Calculated properties

| crystal | symmetry | system | method | result |
|---|---|---|---|---|
| XeF4 | P21/c | - | r2SCAN+rVV10 | mean Bader atomic volume of xenon 18.8 Å^3; mean Bader atomic volume of fluorine 14.9 Å^3 |
| SrLa2In2 | P4/mbm | - | r2SCAN | electronic DOS at the Fermi energy 0.68 per eV per atom |
| Cu3SbSe3 | Pnma | Co on Cu's site, site 4c at 0.21 0.25 0.05 | r2SCAN with HSE06 band edges | (0/-1) thermodynamic transition level above the valence band edge 1.05 eV; (0/-1) thermodynamic transition level below the conduction band edge 0.27 eV; (-1/-2) thermodynamic transition level above the valence band edge 1.23 eV; (-1/-2) thermodynamic transition level below the conduction band edge 0.08 eV |
| Y32N31 | Pm-3m | no spin | r2SCAN | volume 14.9 Å^3/atom |